[r2SCAN with independent particles and HSE06's gap] tetragonal ordered In0.75Ga0.25Sb in I-42m: spread in the absorption edge across light polarizations = 0.03 eV, independent-particle electronic dielectric constant = 13.16, maximum theoretical power conversion efficiency (PCE) of a solar absorber layer 500 nm thick = 20.4 %, α(589 nm) = 20.08 per μm
[r2SCAN with independent particles and HSE06's gap] Cu4Ge2HI4Br in P3m1: spread in the absorption edge across light polarizations = 1.08 eV, independent-particle electronic dielectric constant = 6.02, maximum theoretical power conversion efficiency (PCE) of a solar absorber layer 500 nm thick = 16.7 %, α(589 nm) = 4.60 per μm
[r2SCAN+rVV10 with independent particles and HSE06's gap] triclinic Li2S16Si4V7 in P1, gap: HSE06, wavelength: 589, thickness: 500: spread in the absorption edge across light polarizations = 0.10 eV, α(589 nm) = 0.00 per μm, maximum theoretical power conversion efficiency (PCE) of a solar absorber layer 500 nm thick = 5.7 %, independent-particle electronic dielectric constant = 5.97
[r2SCAN with independent particles and HSE06's gap] tetragonal ordered CuGa0.5Al0.5Te2 in I-4, gap: HSE06, wavelength: 1550, thickness: 500: spread in the absorption edge across light polarizations = 0.06 eV, α(1550 nm) = 0.00 per μm, maximum theoretical power conversion efficiency (PCE) of a solar absorber layer 500 nm thick = 21.8 %, independent-particle electronic dielectric constant = 8.80